DFT results

HSE06 hybrid DFT run on orthorhombic Ga2In2As3Sb [Cmm2, orthorhombic] finished: volume of the conventional unit cell = 433.5 Å³, number of formula units Z = 2
r²SCAN+rVV10 run on KZnAs [P63/mmc] finished: unit cell volume = 154.1 Å³, number of formula units Z = 2
PET-MAD-S 1.6 (machine-learned potential) run on tetragonal AlTlPo2 [I4/mcm, tetragonal] finished: unit-cell volume = 555.7 Å³, number of formula units Z = 4, volume per atom = 34.73 Å³
r²SCAN+D3(BJ) run on trigonal Sn3TaSSe7 [P3m1, trigonal] finished: volume of the unit cell = 297.5 Å³, number of atoms in the cell = 12
PBE+U run on rhombohedral FeCr3In4O8 [R-3m, rhombohedral] finished: unit cell volume (hexagonal axes) = 641.3 Å³, number of atoms in the cell = 48
PET-OMAD-S (machine-learned potential) run on monoclinic Cs2Te5 [C2/m, monoclinic] finished: unit cell volume (14 atoms) = 556.2 Å³, volume per atom = 39.73 Å³
DFT (PBEsol) run on rhombohedral Ge3Si6C [R3m, rhombohedral] finished: volume of the conventional unit cell (hexagonal axes, Z = 3) = 563.1 Å³
r2SCAN meta-GGA run on cubic InY3O6 [Ia-3, cubic] finished: conventional cell volume = 1160 Å³, number of formula units Z = 8
r2SCAN meta-GGA run on hexagonal Tl27Rb14Cs [P-62m, hexagonal] finished: volume of the unit cell = 1683 Å³, number of atoms in the cell = 42
r2SCAN meta-GGA run on Sr2ZrTaO6 [I4/m] finished: unit cell volume (20 atoms) = 270.1 Å³, volume per atom = 13.51 Å³
DFT-LDA run on Cd6S4SeTe [P3m1] finished: conventional cell volume (12 atoms) = 315.9 Å³
r2SCAN meta-GGA run on orthorhombic CuAlCaS3 [Cmcm, orthorhombic] finished: volume of the unit cell (24 atoms) = 425.3 Å³
r2SCAN meta-GGA run on rhombohedral Al4PdSi [R-3m, rhombohedral] finished: conventional cell volume (hexagonal axes, Z = 3) = 313.9 Å³
PET-OMat-S (machine-learned potential) run on orthorhombic In3Co4Ge [Pmmm, orthorhombic] finished: conventional cell volume = 117.4 Å³, number of formula units Z = 1
r2SCAN meta-GGA run on trigonal W8TaZr3 [P3m1, trigonal] finished: unit-cell volume (Z = 1) = 218.5 Å³
DFT (PBEsol) run on orthorhombic NiCaSi2 [Cmmm, orthorhombic] finished: cell volume = 262.4 Å³, number of atoms in the cell = 16, volume per atom = 16.40 Å³
r²SCAN+U run on ZnCoIrO6 [P-31c] finished: unit-cell volume = 182.7 Å³, number of atoms in the cell = 18
DFT (PBE) run on Fe2Co3Pt3 [P-4m2] finished: conventional cell volume (8 atoms) = 104.9 Å³, volume per atom = 13.11 Å³
r2SCAN meta-GGA run on Zr2CO [C2/c] finished: conventional cell volume (32 atoms) = 404.2 Å³
EAM (force field) run on rhombohedral PdCo [R-3m, rhombohedral] finished: unit cell volume (hexagonal axes) = 79.26 Å³, number of formula units Z = 3, volume per atom = 13.21 Å³
DFT (PBEsol) run on rhombohedral FeMn3Sc2 [R-3m, rhombohedral] finished: volume of the conventional unit cell (hexagonal axes, 18 atoms) = 240.9 Å³
DFT (PBEsol) run on monoclinic SrP3 [C2/m, monoclinic] finished: conventional cell volume = 346.1 Å³, number of atoms in the cell = 16
HSE06 hybrid DFT run on cubic Cu4AgAl [F-43m, cubic] finished: unit cell volume = 329.1 Å³, number of atoms in the cell = 24
DFT (PBEsol) run on trigonal SnSiO4 [P-3m1, trigonal] finished: unit cell volume = 263.6 Å³, number of formula units Z = 2